First-principles data

With r2SCAN+rVV10 shifted to the HSE06 gap, we obtain for CsNa2PSe4 (I-42m, No. 121) a long-wavelength refractive index of 2.06, an electronic dielectric constant of 4.24, a refractive index at 589 nm of 2.15, a Δn (long-wavelength limit) of 0.027, a birefringence Δn at 589 nm of 0.028 and a direct absorption onset at α = 1 μm⁻¹ of 3.40 eV.
With r²SCAN, we obtain for Hf2MnZn (P4/mmm, No. 123) a DOS at the Fermi level of 0.73 per eV per atom.
With r2SCAN with HSE06's shift, we obtain for hafnium lanthanum silicon oxynitride glass (Hf0.56La0.27Si0.17O1.052N0.542) (remark: a learned potential made the glass) a computed Tauc gap of 3.86 eV and a refractive index at 633 nm of 2.224.
Calculations on In_Ga (site 2 of 3) in Ca2ZnGa4Al3 (C222, No. 21) (on 1 of 12 sublattice sites) with r²SCAN yield a lattice constant a of 6.032 Å, a lattice parameter b of 6.055 Å, a unit cell dimension c of 10.98 Å, a mean dopant-site bond length (CN = 4) of 2.710 Å and a volumetric strain based on volume per atom of 1.620 %.
Calculations on LiNiPtO4 (Imma, No. 74) with HSE yield a maximum magnitude of the atomic-sphere moment μ(Ni) of 0.94 μ_B.
Calculations on Ag_Pd in MgPd2Au5 (Pbam, No. 55) (on 1 of 8 sublattice sites) with GGA-PBEsol yield a substitution energy of 0.3 eV.
Calculations on V15Ru (Pm-3m, No. 221) with r²SCAN yield an occupation n_3d per V atom of 4.0, a V 3d-band center vs. E_F (occupied states) of -1.41 eV, an occupation n_4d per Ru atom of 7.3 and a Ru 4d-band center vs. E_F (occupied states) of -3.08 eV.
With r²SCAN, we obtain for Sc3TaRh4 (P4/mmm) an unscreened plasma frequency of 4.38 eV, a square root of the mean-square Fermi velocity of 4.65 ×10⁵ m/s, a ρ_0 × λ of 12.6 ×10⁻¹⁶ Ω m², a minimum plasma frequency of 3.88 eV, a maximum plasma frequency of 5.23 eV and a product of resistivity and electron mean free path along the most favourable axis of 9.71 ×10⁻¹⁶ Ω m².
With r2SCAN with HSE06 band edges, we obtain for V_Li in Cs3LiTi7O16 (P1, No. 1) (in the growth regime where the defect forms most readily) (remark: further charges may be stable) an E_form (E_F at midgap) of 0.78 eV.
Calculations on Ta0.76Ba0.15Ge0.09O2.23 glass with r2SCAN+rVV10 (remark: a learned potential made the glass) yield a density ρ of 7.044 g/cc, a Young's modulus of 78.689 GPa, a ⟨CN_cation⟩ of 5.921, an avg. bond length of 2.128 Å and a formation energy relative to the pure elements of -2.993 eV per atom.
Calculations on C15H16O3S (Pc) with r2SCAN+rVV10 yield a conduction-band density-of-states effective mass of 3.9 m0, a N_c at room temperature of 1.9e+20 per cm³, a spacing of the two lowest CBs of 0.00 eV, an effective hole mass of 11 m0, a hole DOS mass m_dh of 7.2 m0 and an effective density of states in the valence band at room temperature of 4.8e+20 per cm³.
With r2SCAN + spin-orbit coupling, we obtain for CuMg14AlO16 (Pmmm, No. 47) a VB spin splitting of 0.00 meV, a valence-band linear Rashba/Dresselhaus spin-splitting coefficient of 0.00 eV Å, a conduction band spin-splitting energy of 0.00 meV and a spin-splitting coefficient α_CB of 0.00 eV Å.
With r2SCAN+D3(BJ), we obtain for W3MoS4O4 (Pm, No. 6) a ΔE_f of -1.5 eV per atom.
Calculations on AuCu5 (P-62m, No. 189) with TM yield a ΔE_f of 0.0 eV per atom.
With r²SCAN, we obtain for Ti2Pd3Ag (P4/mmm, No. 123) an average volume of titanium atoms by Bader partitioning of 9.9 Å3, an average volume of palladium atoms by Bader partitioning of 19.4 Å3 and an average volume of silver atoms by Bader partitioning of 17.0 Å3.
With r²SCAN, we obtain for P4ON6 (Pc, No. 7) a closest P–N contact distance of 1.52 Å and a closest P–O contact distance of 1.58 Å.
Calculations on Bi3InS6 (P21/m, No. 11) with HSE yield a computed band gap of 1.4 eV.
Calculations on SrAg2SnS4 (I222, No. 23) with r²SCAN yield a stiffness matrix element C44 of 14.4 GPa, a stiffness matrix element C55 of 16.5 GPa and a stiffness matrix element C66 of 15.2 GPa.
With r²SCAN, we obtain for Na2Ca3PbO6 (C2/m, No. 12) an EFG tensor eigenvalue V_zz for Na of 0.50 ×10²¹ V/m², a sodium electric field gradient (EFG) asymmetry parameter of 0.08, a magnitude of the Na quadrupole coupling constant of 1.25 MHz, a Na NQR frequency ν_NQR (highest line) of 0.624 MHz, an EFG tensor eigenvalue V_zz for Pb of -8.30 ×10²¹ V/m² and a lead electric field gradient (EFG) asymmetry parameter of 0.49.
With r²SCAN, we obtain for Y2Cu4As5 (I4/mmm, No. 139) (-0.8% uniaxial deformation along [110]) a mean atomic volume of 18 Å^3/atom.
With r²SCAN, we obtain for HfZr2Cu (P4/mmm, No. 123) (+1.6% biaxial strain in (001), no Poisson relaxation) a minimum optical phonon frequency ω_min at the Γ point (imaginary modes negative) of 94.01 1/cm.
With r²SCAN, we obtain for the Pd2AlO6 (001) surface (P2/m, No. 10) a workfunction of 7.2 eV.
With r²SCAN, we obtain for NaAuH2 (R-3m, No. 166) an in-plane electron effective mass m*_ab of 0.21 m0 and an effective mass of electrons along the crystallographic c axis of 1.0 m0.
With GGA-PBEsol, we obtain for the (10-11) surface of HfTi6Sn4 (R-3m) (9.5 Å film) a DOS within ~0.2 eV of E_F of 1.060 states/eV per atom.
With r2SCAN+rVV10, we obtain for CsLiSrBr4 (P21/m) a mean atomic volume of 33 Å^3/atom.
Calculations on In3GaAl2N6 (P3m1, No. 156) (+1.2% (0001) biaxial strain) with GGA-PBEsol yield an energy relative to the unstrained structure of 3.518 meV per atom and an average of the two in-plane principal stresses (tension taken as positive) of 3.532 GPa.
With r²SCAN, we obtain for LaCu2InSi (P4/nmm) a mean atomic volume of 19 Å^3/atom.
With DD-RSH-CAM with spin-orbit coupling, we obtain for Ba2LuBiO6 (R-3, No. 148) a computed DD-RSH-CAM direct–fundamental gap difference E_g,dir − E_g of 0.21 eV.
Calculations on KCoScF6 (P312, No. 149) with r2SCAN+U yield a mean atomic volume of 16 Å^3/atom.
Calculations on YPSe2S2 (P-1, No. 2) with r2SCAN+rVV10 yield an effective electron mass at 12° to the [110] direction of 0.57 m0, an effective electron mass at 18° to the [1−1−1] direction of 0.83 m0 and an effective electron mass at 23° to the [101] direction of 3.5 m0.
Calculations on Rh2PdSn4 (C2/m, No. 12) with r²SCAN yield a reflectivity for light of wavelength 450 nm of 49 %, a reflectivity for light of wavelength 550 nm of 52 %, a reflectivity for light of wavelength 633 nm of 57 % and a reflectivity for light of wavelength 650 nm of 58 %.
With r²SCAN, we obtain for ZrAgCu (I4mm, No. 107) a lattice constant a of 3.398 Å, a unit cell dimension c of 8.871 Å, a density ρ of 8.514 g/cc and a ⟨d_NN⟩ of 2.756 Å.